{"formula": "In2BiSbTe6", "sg": "Cm", "xc": "rVV10", "unit cell volume [Å³]": 677.2, "number of atoms in the cell": 20}
{"formula": "In2SeS4", "sg": "C2/m", "xc": "r2SCAN+D3(BJ)", "unit cell volume (Z = 2) [Å³]": 342.4, "volume per atom [Å³]": 24.46}
{"formula": "Al4ZnNi2Hf", "sg": "I4/mmm", "xc": "r2SCAN meta-GGA", "unit cell volume (Z = 2) [Å³]": 227.0}
{"formula": "CoMo3Ge8", "sg": "C2/m", "xc": "r2SCAN meta-GGA", "unit cell volume (24 atoms) [Å³]": 358.3, "volume per atom [Å³]": 14.93}
{"formula": "Ga3Rh2Ni", "sg": "P4/mmm", "xc": "PET-OMat-S (machine-learned potential)", "unit cell volume (6 atoms) [Å³]": 81.12, "volume per atom [Å³]": 13.52}
{"formula": "Al3Cu2Pt", "sg": "P-3m1", "xc": "optB86b-vdW", "unit cell volume (Z = 1) [Å³]": 81.84, "volume per atom [Å³]": 13.64}
{"formula": "NiPtNb", "sg": "Imm2", "xc": "DFT-LDA", "unit cell volume (6 atoms) [Å³]": 83.40}
{"formula": "SnSiGe2C", "sg": "Cm", "xc": "r2SCAN meta-GGA", "unit cell volume (20 atoms) [Å³]": 386.8, "volume per atom [Å³]": 19.34}
{"formula": "GaAuSeTe", "sg": "R3m", "xc": "SevenNet-0 (machine-learned potential)", "unit cell volume (hexagonal axes, Z = 3) [Å³]": 344.7, "volume per atom [Å³]": 28.72}
{"formula": "BiAlZnTe", "sg": "R3m", "xc": "OFR2", "unit cell volume (hexagonal axes) [Å³]": 357.4, "number of atoms in the cell": 12, "volume per atom [Å³]": 29.79}
{"formula": "InTiY2N", "sg": "P4/mmm", "xc": "r2SCAN+rVV10", "unit cell volume (5 atoms) [Å³]": 99.31}
{"formula": "W7Ta", "sg": "Immm", "xc": "PET-MAD-S 1.6 (machine-learned potential)", "unit cell volume [Å³]": 258.6, "number of atoms in the cell": 16, "volume per atom [Å³]": 16.16}
{"formula": "LaF (lanthanum monofluoride)", "sg": "Fm-3m", "xc": "DFT (PBE)", "unit cell volume [Å³]": 151.2, "number of atoms in the cell": 8}
{"formula": "LaRhSn2", "sg": "Cmcm", "xc": "r2SCAN meta-GGA", "unit cell volume (Z = 8) [Å³]": 778.9}
{"formula": "Fe2RuGa", "sg": "P4/mmm", "xc": "r2SCAN meta-GGA", "unit cell volume (4 atoms) [Å³]": 52.08}
{"formula": "Rb2SiP2", "sg": "Ibam", "xc": "MACE-MPA-0 (machine-learned potential)", "unit cell volume [Å³]": 587.4, "number of atoms in the cell": 20}
{"formula": "Li2SnO3", "sg": "Cmc21", "xc": "PET-MAD-S 1.6 (machine-learned potential)", "unit cell volume [Å³]": 286.6, "number of formula units Z": 4}
{"formula": "Nb2SrBaO6", "sg": "Fm-3m", "xc": "DFT-LDA", "unit cell volume (40 atoms) [Å³]": 517.5, "volume per atom [Å³]": 12.94}
{"formula": "InHf5", "sg": "P-62m", "xc": "MACE-MPA-0 (machine-learned potential)", "unit cell volume [Å³]": 132.4, "number of atoms in the cell": 6, "volume per atom [Å³]": 22.06}
{"formula": "CuBiS2", "sg": "R3m", "xc": "AM05", "unit cell volume (hexagonal axes, Z = 3) [Å³]": 278.5}
{"formula": "MoLi3Se3F3", "sg": "R3", "xc": "BEEF-vdW", "unit cell volume (hexagonal axes) [Å³]": 521.9, "number of formula units Z": 3}
{"formula": "Ta4Al3C6", "sg": "P63/mmc", "xc": "MACE-MPA-0 (machine-learned potential)", "unit cell volume (Z = 2) [Å³]": 292.2}
{"formula": "Ca2LaGa2ZrSi2BO14", "sg": "C2", "xc": "HSE06 hybrid DFT", "unit cell volume [Å³]": 557.5, "number of formula units Z": 2, "volume per atom [Å³]": 12.12}
{"formula": "HfGeS3", "sg": "R3c", "xc": "r2SCAN+rVV10", "unit cell volume (hexagonal axes, 30 atoms) [Å³]": 651.9}
{"formula": "Ti2HfN3", "sg": "Immm", "xc": "DFT (PBE)", "unit cell volume (12 atoms) [Å³]": 124.4}
{"formula": "NbHf2C3", "sg": "P-3m1", "xc": "DFT-LDA", "unit cell volume [Å³]": 69.84, "number of atoms in the cell": 6}
{"formula": "tetragonal LaVO4", "sg": "I41/amd", "xc": "SevenNet-0+D3(BJ) (machine-learned potential)", "unit cell volume (Z = 4) [Å³]": 367.5}
{"formula": "GeBi2Se2Te2", "sg": "Imm2", "xc": "PET-OMAD-S (machine-learned potential)", "unit cell volume (14 atoms) [Å³]": 419.7, "volume per atom [Å³]": 29.98}
{"formula": "Sn2NiCa", "sg": "Cmcm", "xc": "r2SCAN meta-GGA", "unit cell volume (16 atoms) [Å³]": 367.0}
{"formula": "Ga2Pt2MgLa", "sg": "P-3m1", "xc": "r2SCAN meta-GGA", "unit cell volume [Å³]": 117.8, "number of atoms in the cell": 6}
{"formula": "PbTa8", "sg": "I4/mmm", "xc": "PET-OMat-S (machine-learned potential)", "unit cell volume [Å³]": 342.2, "number of atoms in the cell": 18}
{"formula": "SnTe2 (tin ditelluride)", "sg": "Pnnm", "xc": "PET-OMat-S (machine-learned potential)", "unit cell volume [Å³]": 221.7, "number of formula units Z": 2}